First-principles data

Within r2SCAN, La2Bi4O9 [C2] is found to have a unit cell volume (30 atoms) of 506.1 Å³.

Within PBE, MnPd3N [Pm-3m] is found to have a cell volume (Z = 1) of 71.10 Å³.

SrAu5 [P6/mmm] was studied in SCAN+rVV10, where its cell volume V equals 123.3 Å³ and its number of formula units Z equals 1.

C5H5N3Te [P-1] was studied in r2SCAN+D3(BJ), where its cell volume V (Z = 2) equals 339.3 Å³ and its volume per atom equals 12.12 Å³.

Within HSEsol, Mg8ZnBe7Te16 [I-4] is found to have a volume of the unit cell (64 atoms) of 1750 Å³ and a volume per atom of 27.35 Å³.

Within PBEsol+SOC, Be8HfSc3 [Fmmm] is found to have a volume of the conventional unit cell of 638.0 Å³ and a number of atoms in the cell of 48.

MgIn4Sn [C2/c] was studied in r2SCAN, where its unit cell volume (Z = 4) equals 615.4 Å³.

Li2SrO2 [P-3m1] was studied in PBEsol, where its unit cell volume (Z = 1) equals 59.36 Å³.

Within PET-OMat-S (machine-learned potential), MgGeP2 [P-4m2] is found to have a unit cell volume of 90.16 Å³ and a number of formula units Z of 1.

Re2GaC [R3m] was studied in SevenNet-0 (machine-learned potential) (remark: doubtful: it relaxed to a cell whose proportions differ from the given one's by over 8%), where its volume of the unit cell (hexagonal axes, 12 atoms) equals 155.8 Å³.

Within r2SCAN, NaCuH2S2 [Pm] is found to have a volume of the conventional unit cell (6 atoms) of 96.03 Å³.

Within MACE-MPA-0 (machine-learned potential), BaSrTiNbO6 [F-43m] is found to have a unit-cell volume of 535.1 Å³ and a number of formula units Z of 4.

MnRh2Be [P4/mmm] was studied in PBE, where its volume of the unit cell (4 atoms) equals 48.40 Å³ and its volume per atom equals 12.10 Å³.

Within r2SCAN, NaScTi2O6 [Pc] is found to have a cell volume of 417.6 Å³, a number of formula units Z of 4 and a volume per atom of 10.44 Å³.

Rb6PtGe2O2S6 [P-1] was studied in rev-vdW-DF2, where its unit cell volume (Z = 1) equals 449.0 Å³.

Within LDA, CsCo2Se2 [I4/mmm] is found to have a unit cell volume (10 atoms) of 200.4 Å³.

Within r2SCAN, Ba4Sr3Ca2 [C2/m] is found to have a cell volume V of 1014 Å³, a number of formula units Z of 2 and a volume per atom of 56.33 Å³.

Within r2SCAN, Mg3ZnF8 [Immm] is found to have a unit cell volume (24 atoms) of 264.5 Å³ and a volume per atom of 11.02 Å³.

CaLaBi [I4/mmm] was studied in r2SCAN, where its cell volume (Z = 4) equals 403.3 Å³.

Within r2SCAN, V5CAs3 [P6_3/mcm] is found to have a unit cell volume of 229.9 Å³ and a number of formula units Z of 2.

Within B3LYP, CsTmCdTe3 [Cmcm] is found to have a cell volume V (24 atoms) of 976.3 Å³ and a volume per atom of 40.68 Å³.

CaZn2P2 [P-3m1] was studied in HSE06, where its conventional cell volume equals 96.35 Å³ and its number of atoms in the cell equals 5.

Rb2NiRhF6 [I4/mmm] was studied in r2SCAN+U, where its unit-cell volume equals 289.2 Å³, its number of atoms in the cell equals 20 and its volume per atom equals 14.46 Å³.

Within PBEsol, SrPbGeSe4 [Ama2] is found to have a cell volume of 777.9 Å³ and a number of formula units Z of 4.

ScCo5 [F-43m] was studied in r2SCAN, where its conventional cell volume equals 300.5 Å³ and its number of formula units Z equals 4.

ZnWO4 [P2/c] was studied in r2SCAN+U, where its volume of the unit cell (Z = 2) equals 131.5 Å³ and its volume per atom equals 10.96 Å³.

Within r2SCAN, Ni2CoSi [P4/mmm] is found to have a conventional cell volume of 41.76 Å³ and a number of atoms in the cell of 4.

Within LDA, CsRb3Cl2Br2 [I4/mmm] is found to have a volume of the conventional unit cell of 584.1 Å³, a number of atoms in the cell of 16 and a volume per atom of 36.50 Å³.

Within PBEsol, Pd6GeSi2 [P-6] is found to have a cell volume of 129.4 Å³, a number of formula units Z of 1 and a volume per atom of 14.37 Å³.

Bi [Fm-3m] was studied in SCAN, where its unit cell volume (4 atoms) equals 123.6 Å³.

InCuS [Cmme] was studied in PBE, where its conventional cell volume (Z = 4) equals 344.9 Å³.

BaSrAl4O8 [P1] was studied in LDA, where its conventional cell volume equals 193.1 Å³ and its number of formula units Z equals 1.